alpha-Zn3P2 (P42/nmc) | SevenNet-l3i5 (machine-learned potential) | unit-cell volume 755.6 Å³ | number of atoms in the cell 40
VPdGa2 (P4/mmm) | PET-OMat-S (machine-learned potential) | unit-cell volume (Z = 1) 58.43 Å³
LaScHfO5 (P21/c) | r2SCAN meta-GGA | unit-cell volume (32 atoms) 396.2 Å³
AlNbTiC (P-6m2) | DFT (PBEsol) | unit-cell volume (8 atoms) 111.2 Å³